Simulation summary

At the RPA@r2SCAN level, Zr3W [Immm] shows an energy of formation of 0.1 eV/atom.
According to r2SCAN meta-GGA, Be2Ge2As3P [C2] (remark: signs depend on the cell's orientation) has an electrons' part of the Pockels coefficient (r61) of 1.37 pm/V, an electrons' part of the Pockels coefficient (r12) of 1.34 pm/V, an electrons' part of the Pockels coefficient (r41) of -1.05 pm/V, an electrons' part of the Pockels coefficient (r63) of -1.06 pm/V, an electrons' part of the Pockels coefficient (r43) of -1.00 pm/V and an electrons' part of the Pockels coefficient (r52) of -1.05 pm/V.
At the r2SCAN meta-GGA level, Sc4MnGa3 [R-3m] shows a unscreened plasma energy of free electrons of 3.71 eV, a least unscreened plasma energy over polarisations of 3.61 eV, a lowest plasmon of 14.03 eV, a sunlight absorbed by an opaque piece of 48 %, a daylight through a 10 nm film of 23 % and a width of hyperbolic range of 0.00 eV.
According to r2SCAN meta-GGA, Sc2Fe3Al [P63/mmc] has a nearest neighbours (Fe–Fe) of 2.44 Å, a nearest neighbours (Fe–Al) of 2.55 Å and a nearest neighbours (Sc–Fe) of 2.93 Å.
At the HSE06 hybrid DFT level, a complex of an Al dopant on a Zr site and a Ca dopant on a Zr site in m-zirconium dioxide (remark: the host may rearrange around Al_Zr–Ca_Zr(0)) shows a net spin moment (charge 0) of 1 μB.
According to DFT (PBEsol), HfRu2Ti [P4/mmm] (remark: doubtful) has a mean Fermi velocity of 6.906 10⁵ m/s.
At the r2SCAN meta-GGA level, a Mg2Ir5GaB2(110) slab [P4/mbm] (terminated by 2 Ga, with MgIr2 beneath) shows a work function of 4.1 eV.
According to r2SCAN+rVV10, C10H8N4O6V [P21] has a nearest neighbours (O–H) of 1.00 Å, a nearest neighbours (C–H) of 1.08 Å, a nearest neighbours (C–O) of 1.23 Å, a nearest neighbours (C–N) of 1.33 Å and a nearest neighbours (V–O) of 1.59 Å.
At the DD-RSH-CAM level, the H interstitial in beta-NaFeO2-type magnesium tin nitride shows a transition level above valence band (+1/0) of 2.68 eV and a transition level below conduction band (+1/0) of 0.03 eV.
According to r2SCAN+U+rVV10 shifted to the HSE06 gap, K2NiCl5 [I4mm] has a refractive index at 589 nm (across c) of 1.43 and a refractive index at 589 nm (along c) of 1.33.
At the r2SCAN+rVV10 level, Ba4HfS6 [R-3c] (at 600 K) shows a lattice thermal conductivity (a) of 0.86 W/(m K), a lattice thermal conductivity (b) of 0.86 W/(m K) and a lattice thermal conductivity (c) of 1.1 W/(m K).
At the r2SCAN meta-GGA level, the (110) surface of ZrOsIrAl [F-43m] shows a surface energy of 2.5 J/m2.
According to HSEsol, a Cs4TeHI(100) slab [I4mm] (11.3 Å film) has a surface ionization energy of 3.1 eV.
At the r2SCAN meta-GGA level, a ZrRh3B(100) slab [Pm-3m] (Rh2B-terminated, with ZrRh beneath) shows a work function of 5.4 eV.
According to r2SCAN meta-GGA, Cs5V2Se6 [P1] has a density of 3.74 g/cm³, an energy above competing phases of 15 meV/atom and a cohesive energy of 3.42 eV/atom.
According to r2SCAN meta-GGA, Ac2HfP2N6 [R-3m] has an energy above hull of 0.0 meV/atom, a cohesive energy of 5.91 eV/atom, a density of 8.41 g/cm³ and a formation energy with spin-orbit coupling of -1.459 eV/atom.
At the r2SCAN meta-GGA level, CaGa2Al6 [P4/mmm] (remark: metallic, and in good metals electrons carry most of the heat) shows a bulk over shear modulus of 1.89, a longitudinal sound speed of 6.08 km/s, a transverse sound speed of 3.38 km/s, a mean sound speed of 3.77 km/s, a Debye temperature of 428 K and a minimum lattice thermal conductivity of 1.0 W/(m K).
According to HSE06+SOC, Ba2Cu3P4 [Ibam] has a undoped Seebeck coefficient (300 K) of -2 μV/K, a undoped Seebeck coefficient (600 K) of -3 μV/K and a undoped Seebeck coefficient (900 K) of -3 μV/K.
According to r2SCAN meta-GGA, Ti8Al3 [C2/m] has a mean Bader charge (Ti) of 0.43 e and a mean Bader charge (Al) of -1.14 e.
At the HSE06 hybrid DFT level, CaGeBr4 [C2] shows a calculated layer band gap of 3.84 eV.
At the r2SCAN meta-GGA level, LaTa5N4 [C2/m] shows an energy of formation of -1.1 eV/atom.
According to r2SCAN meta-GGA, a Cr dopant on a Mo site (next to 2 Mo, 4 Nb and 2 Ti) in TiNb2Mo5 [I4/mmm] (10% Cr) has a lattice constant a of 6.337 Å, a lattice constant c of 6.338 Å, a mean distance from the doped site to its 8 nearest neighbours of 2.723 Å and a change in volume per atom of -1.446 %.
According to r2SCAN meta-GGA, Li4FeNbPo2O12 [P1] has an electrons per atom (filled shells, Fe 3d) of 5.7, a band centre from the valence band top (filled shells, Fe 3d) of -4.06 eV, an electrons per atom (filled shells, Nb 4d) of 2.5, a band centre from the valence band top (filled shells, Nb 4d) of -4.21 eV, an electrons per atom (filled shells, Po 6p) of 1.3 and a band centre from the valence band top (filled shells, Po 6p) of -5.41 eV.
According to r2SCAN+rVV10, C6H4BrHgNO2 [C2/c] has an elastic constant (C44) of 1.8 GPa, an elastic constant (C55) of 7.8 GPa, an elastic constant (C66) of 17.5 GPa, an elastic constant (C15) of 0.3 GPa, an elastic constant (C25) of -1.7 GPa and an elastic constant (C35) of 6.3 GPa.